DFT results

carbon (C), 2D form, untwisted bilayer, C facing a hollow of the other layer | rev-vdW-DF2 | binding energy of the two layers: 0.329 J/m²
BiSbSTe2, 2D form, parallel bilayer, Te-on-S stacking | PET-OMAD-S+D3(BJ) (machine-learned potential) | binding energy of the two layers: 0.673 J/m²
LuTlPI, sheet, two layers, parallel, Tl over Lu | rev-vdW-DF2 | binding energy of the two layers: 0.220 J/m²
MoSTe, 2D form, 2L, θ = 180°, S atop Mo | optB88-vdW | binding energy of the two layers: 0.416 J/m²
MoSSe, 2D form, 2L, θ = 180°, S atop Se | vdW-DF-C09 | binding energy of the two layers: 0.335 J/m²
MoSeTe, sheet, two layers, parallel, Se over a hollow | SevenNet-l3i5+D3(BJ) (machine-learned potential) | binding energy of the two layers: 0.585 J/m²
InSbSe2Te, 2D form, parallel bilayer, Te over a deeper Se site of the adjacent layer | PBE+D3(BJ) | binding energy of the two layers: 0.400 J/m²
molybdenum diselenide (MoSe2), 2D form, 2L, θ = 180°, Se atop Mo | SevenNet-l3i5+D3(BJ) (machine-learned potential) | binding energy of the two layers: 0.523 J/m²
ordered GaTe0.5Se0.5, 2D form, parallel bilayer, Te-on-Se stacking | MACE-MPA-0+D3(BJ) (machine-learned potential) | binding energy of the two layers: 0.200 J/m²
copper iodide (CuI), 2D form, 2L, θ = 180°, I atop I | r2SCAN+D3(BJ) | binding energy of the two layers: 0.182 J/m²
InGaO2, sheet, two layers, turned 180°, O over In | PBE+D3(BJ) | binding energy of the two layers: 0.563 J/m²
GeSSe, sheet, two layers, turned 180°, S over Ge | PET-OMat-S+D3(BJ) (machine-learned potential) | binding energy of the two layers: 0.328 J/m²
CdI2, sheet, two layers, parallel, I over a deeper I | PBE+D3(BJ) | binding energy of the two layers: 0.214 J/m²
BSb, sheet, two layers, turned 180°, Sb over a hollow | LDA+SOC | binding energy of the two layers: 1.312 J/m²
ordered In0.5Ga0.5S, 2D form, bilayer, 0° twist, S atop S | PBE+D3(BJ) | binding energy of the two layers: 0.185 J/m²
TiS2, sheet, two layers, parallel, S over a deeper S | PBE+D3(BJ) | binding energy of the two layers: 0.502 J/m²
WSeTe, 2D form, parallel bilayer, Se-on-W stacking | rev-vdW-DF2 (remark: doubtful) | binding energy of the two layers: 0.367 J/m²
BeSiCS, sheet, two layers, parallel, S over S | PBE+D3(BJ) | binding energy of the two layers: 0.391 J/m²
InGaSeTe, 2D form, 2L, θ = 180°, Se atop In | PBE+D3(BJ) | binding energy of the two layers: 0.298 J/m²
Bi2Te2S, sheet, two layers, parallel, Te over Te | PET-MAD-S 1.6+D3(BJ) (machine-learned potential) | binding energy of the two layers: 0.185 J/m²
GeScSbSe4, sheet, two layers, turned 180°, Se over Sb | PBE+D3(BJ) | binding energy of the two layers: 0.373 J/m²